First-principles data

Task: estimate the HSE06 result for PbCuAg2Te4 (I-42m).
Answer: unit-cell volume (16 atoms) 507.8 Å³